Compound & Space group & Functional & Result \\
\hline
TaSr2As3O12 & P-31m, no. 162 & HSE06 & volume of the conventional unit cell (36 atoms) 466.2 Å³ \\
AgTl & Pm-3m & r2SCAN & volume of the conventional unit cell (2 atoms) 45.74 Å³ \\
α-V2Zn2O7 & - & r2SCAN & volume of the conventional unit cell 579.5 Å³; number of formula units Z 4 \\
Ag2Zn(CO3)2 & R-3 & HSE06 & volume of the conventional unit cell (hexagonal axes) 375.2 Å³; number of formula units Z 3 \\
B2AsP & P-4m2 & HISS & volume of the conventional unit cell 49.58 Å³; number of formula units Z 1 \\
Ta9Zr4C11 & P1, no. 1 & r2SCAN & volume of the conventional unit cell 301.7 Å³; number of formula units Z 1 \\
TaTlO3 & C2/m, no. 12 & r2SCAN & volume of the conventional unit cell 667.6 Å³; number of atoms in the cell 40 \\
Ag2HgSiTe2Se2 & Pc & PBEsol & volume of the conventional unit cell 440.7 Å³; number of atoms in the cell 16; volume per atom 27.54 Å³ \\